Calculated properties

At the r2SCAN meta-GGA level, CuNbTe$_2$ (copper niobium telluride) in P2$_1$/m shows a shear modulus of 40.2 GPa, a Young's modulus of 101 GPa, a Poisson ratio of 0.26, a density of 7.53 g/cm³, a hydrostatic bulk modulus of 68.3 GPa and a universal anisotropy index of 0.40.
According to PET-OMAD-S (machine-learned potential), GaB$_5$N$_3$As$_3$ in Cm has a volume of 12.0 Å³/atom.
At the r2SCAN meta-GGA level, intermetallic Fe$_2$Ni$_8$Sn in C2/m shows an energy of formation of -0.07 eV/atom.
According to r2SCAN meta-GGA, LiCuP3O9 in P212121 has a calculated least direct gap of 1.57 eV.
At the r2SCAN meta-GGA level, BaCo2Si2 in P21/c shows a shear modulus of 50 GPa and a Young's modulus of 129 GPa.
According to r2SCAN meta-GGA, intermetallic Co$_3$Ir in P6$_3$/mmc has a plasma frequency of 5.43 eV, a rms Fermi velocity of 4.20 ×10⁵ m/s, a resistivity times mean free path of 8.34 ×10⁻¹⁶ Ω m², a lowest plasma frequency of 5.06 eV, a highest plasma frequency of 6.11 eV and a resistivity times mean free path along best axis of 5.98 ×10⁻¹⁶ Ω m².
At the SevenNet-0 (machine-learned potential) level, BaLaScHfO$_6$ in R3 shows a volume of 15.5 Å³/atom.
At the r2SCAN meta-GGA level, Lu$_2$ScHfN$_4$ (lutetium scandium hafnium nitride) in Cmmm shows a volume of 12.4 Å³/atom.
According to r2SCAN meta-GGA, intermetallic Fe$_4$Ni$_7$Zn in P$\bar{1}$ has a site moments (Zn) of -0.04 μB.
According to HSE06 hybrid DFT, SrCu$_2$(TeO$_3$)$_2$Cl$_2$ in P2$_1$ has a calculated least direct gap of 3.39 eV and a calculated band gap with spin-orbit coupling of 3.38 eV.
At the r2SCAN meta-GGA level, Zr3O in P6322 shows a resistivity at 300 K of a square wire 8 nm wide in r2SCAN, with any correction for spin-orbit coupling of 72.5 μΩ cm, a Drude lifetime of the electrons at 300 K in r2SCAN, with any correction for spin-orbit coupling of 7.3 fs, a phonon-limited resistivity at 77 K by Ziman's formula of 16.84 μΩ cm, a plasma energy in r2SCAN, with any correction for spin-orbit coupling of 2.44 eV, a rise of the phonon-limited resistivity with temperature at 300 K in r2SCAN, with any correction for spin-orbit coupling of 0.369 % per K and a ratio of the highest to the lowest resistivity by direction in r2SCAN, with any correction for spin-orbit coupling of 2.72.
According to DFT (PBEsol), CsKLi$_2$ZrSe$_4$ in P2 (uniaxial strain ∥ [100]: -3%) has a lowest optical phonon at the zone centre (negative if imaginary) of 32.11 cm⁻¹, a mean electronic relative permittivity of 4.290 and a long-wavelength refractive index (mean over directions) of 2.071.
At the r2SCAN meta-GGA level, intermetallic FeRh$_5$Pd$_2$ in I4/mmm (remark: metallic, and in good metals electrons carry most of the heat) shows a bulk over shear modulus of 2.24, a longitudinal sound speed of 5.64 km/s, a transverse sound speed of 2.99 km/s, a mean sound speed of 3.34 km/s, a Debye temperature of 413 K and a minimum lattice thermal conductivity of 1.1 W/(m K).
According to r2SCAN+U+rVV10, ZnMoF$_6$ (zinc molybdenum fluoride) in C2/m has a mean electron mass of 42.00 m_e.
At the DFT (PBEsol) level, InSbO$_3$ in R3m shows an elastic constant C13 of 39.91 GPa, an elastic constant C33 of 94.48 GPa, an elastic constant C44 of 17.16 GPa, a Poisson's ratio (Hill average) of 0.356, a longitudinal speed of sound in a polycrystal of 4.344 km/s and a transverse speed of sound in a polycrystal of 2.053 km/s.
At the DFT (PBEsol) level, chalcopyrite CuGaTe$_2$ (+3% [100] uniaxial strain, lateral dimensions fixed) shows a lowest optical phonon at the zone centre (negative if imaginary) of 57.91 cm⁻¹.
At the HSE06 with spin-orbit coupling where it matters, over all directions level, BiMgZnInO6 in R3 (carriers: electrons) shows a mean electron mass of 0.29 m_e.
At the r2SCAN meta-GGA level, intermetallic Fe$_4$Pd$_5$Au in P4/mmm shows an absorption of a small sphere in water (400 to 700 nm) of 16 μm²/μm³ and an absorption of a small sphere in water (700 to 1350 nm) of 4.9 μm²/μm³.
According to r2SCAN shifted to the HSE06 gap, TlNbV$_2$O$_8$ (thallium niobium vanadium oxide) in Pnma has a refractive index at 589 nm (along a) of 2.27, a refractive index at 589 nm (along b) of 2.26 and a refractive index at 589 nm (along c) of 2.30.
At the r2SCAN meta-GGA level, Ca2Ni4RhAs3 in P-4m2 shows a resistivity times mean free path along worst axis of 80.9 ×10⁻¹⁶ Ω m².
According to r2SCAN+SOC, CB electrons in perovskite KZnF$_3$ has a Seebeck coefficient at 900 K (doping 1e+18 per cm³) of -537 μV/K, a Seebeck coefficient at 900 K (doping 1e+19 per cm³) of -340 μV/K and a Seebeck coefficient at 900 K (doping 1e+20 per cm³) of -157 μV/K.
According to r2SCAN meta-GGA, SrPb$_2$NpO$_6$ (strontium lead neptunium oxide) in R3 has a net moment of 0.10 μB/atom.
At the r2SCAN meta-GGA level, CaGa2Te4 in Cccm shows a hole mass (harmonic mean over directions) of 0.458 m_e and a highest zone-centre vibration of the computed cell of 239.5 cm⁻¹.
According to r2SCAN meta-GGA, intermetallic Ca$_3$Mg in Pm$\bar{3}$m has a mean Bader basin volume (Ca) of 22.2 Å³ and a mean Bader basin volume (Mg) of 65.8 Å³.